Computed values

Y8Sn3GeTe4 (space group R-3m) by r²SCAN+rVV10 => energy above the convex hull 16 meV/atom, cohesion energy 5.02 eV atom⁻¹, density of states at the Fermi level 0.14 per eV per atom, bare Sommerfeld coefficient 5.1 mJ/(mol K²), density 5.86 g cm⁻³, formation energy with SOC -1.314 eV atom⁻¹
BaRuIrO6 (space group P312) by DFT (r2SCAN) => isochoric heat capacity CV at T = 50 K 36.9 J/(mol K), isochoric heat capacity CV at T = 100 K 74.7 J/(mol K), isochoric heat capacity CV at T = 200 K 135.9 J/(mol K), isochoric heat capacity CV at T = 298 K 171.9 J/(mol K), isochoric heat capacity CV at T = 600 K 207.9 J/(mol K), isochoric heat capacity CV at T = 1000 K 218.7 J/(mol K)
Co4PtCu (space group Pmm2) by PBEsol+DMFT => linear specific heat coefficient γ 93.78 mJ/(mol K²)
Cs2Mg5Pb3 (space group I4/mmm) by DFT (r2SCAN) => energy above the convex hull 0.0 meV/atom, cohesion energy 2.08 eV atom⁻¹, density of states at the Fermi level 0.37 per eV per atom, bare Sommerfeld coefficient 8.8 mJ/(mol K²), density 5.12 g cm⁻³, formation energy with SOC -0.261 eV atom⁻¹
Ca2Rh5GaB2 (space group P4/mbm) by DFT (r2SCAN) => energy above the convex hull 3 meV/atom, cohesion energy 5.34 eV atom⁻¹, density of states at the Fermi level 0.28 per eV per atom, bare Sommerfeld coefficient 6.5 mJ/(mol K²), density 8.25 g cm⁻³
TaPt2 (space group Cmcm) by DFT (r2SCAN) => isochoric heat capacity CV at T = 50 K 34.2 J/(mol K), isochoric heat capacity CV at T = 100 K 59.1 J/(mol K), isochoric heat capacity CV at T = 200 K 70.2 J/(mol K), isochoric heat capacity CV at T = 298 K 72.6 J/(mol K), isochoric heat capacity CV at T = 600 K 74.4 J/(mol K), isochoric heat capacity CV at T = 1000 K 74.7 J/(mol K)
(110) Pt2Ni3 surface (space group I4/mmm), 5.7 Å thick film by PBEsol+DMFT => linear specific heat coefficient γ 77.60 mJ/(mol K²)
Ca4MnO5 (space group I4/m) by r²SCAN+U => entropy of lattice vibrations at 50 K 8 J/(mol K), entropy of lattice vibrations at 100 K 43 J/(mol K), entropy of lattice vibrations at 200 K 134 J/(mol K), entropy of lattice vibrations at 298 K 212 J/(mol K), entropy of lattice vibrations at 600 K 370 J/(mol K), entropy of lattice vibrations at 1000 K 494 J/(mol K)
Ta2NiSi (space group Amm2) by DFT (r2SCAN) => energy above the convex hull 87 meV/atom, cohesion energy 6.83 eV atom⁻¹, density of states at the Fermi level 0.69 per eV per atom, bare Sommerfeld coefficient 6.48 mJ/(mol K²), density 12.65 g cm⁻³, formation energy with SOC -0.520 eV atom⁻¹
V5W4Ru (space group P4/mmm) by DFT (r2SCAN) => energy above the convex hull 32 meV/atom, cohesion energy 6.31 eV atom⁻¹, density of states at the Fermi level 0.50 per eV per atom, bare Sommerfeld coefficient 11.8 mJ/(mol K²), density 12.75 g cm⁻³, formation energy with SOC -0.154 eV atom⁻¹
Ti4SnON2 (space group P-6m2) by DFT (r2SCAN) => energy above the convex hull 52 meV/atom, cohesion energy 6.03 eV atom⁻¹, density of states at the Fermi level 0.53 per eV per atom, bare Sommerfeld coefficient 9.92 mJ/(mol K²), density 6.12 g cm⁻³, formation energy with SOC -1.725 eV atom⁻¹
L12 PdCu3 (space group Pm-3m) by DFT (r2SCAN) => entropy of lattice vibrations at 50 K 10.8 J/(mol K), entropy of lattice vibrations at 100 K 42.4 J/(mol K), entropy of lattice vibrations at 200 K 96.8 J/(mol K), entropy of lattice vibrations at 298 K 133.2 J/(mol K), entropy of lattice vibrations at 600 K 201.2 J/(mol K), entropy of lattice vibrations at 1000 K 251.6 J/(mol K)
La3Pd7Sb4 (space group C2/m) by DFT (r2SCAN) => energy above the convex hull 13 meV/atom, cohesion energy 4.58 eV atom⁻¹, density of states at the Fermi level 0.48 per eV per atom, bare Sommerfeld coefficient 15.7 mJ/(mol K²), density 9.11 g cm⁻³, formation energy with SOC -0.953 eV atom⁻¹
V2ZrCo3 (space group P4/mmm) by PBEsol+DMFT => linear specific heat coefficient γ 40.302 mJ/(mol K²)
V2Ni3Pd2 (space group C2/m) by DFT (r2SCAN) => energy above the convex hull 71 meV/atom, cohesion energy 4.69 eV atom⁻¹, density of states at the Fermi level 0.68 per eV per atom, bare Sommerfeld coefficient 11.20 mJ/(mol K²), density 9.39 g cm⁻³
alpha-Ga2O3 (space group R-3c) by DFT (r2SCAN) => entropy of lattice vibrations at 50 K 2.5 J/(mol K), entropy of lattice vibrations at 100 K 15.0 J/(mol K), entropy of lattice vibrations at 200 K 49.5 J/(mol K), entropy of lattice vibrations at 298 K 82.0 J/(mol K), entropy of lattice vibrations at 600 K 155.5 J/(mol K), entropy of lattice vibrations at 1000 K 216.0 J/(mol K); vs measured: Ga2O3 (β, monoclinic, C2/m): standard entropy 85 J/(mol K)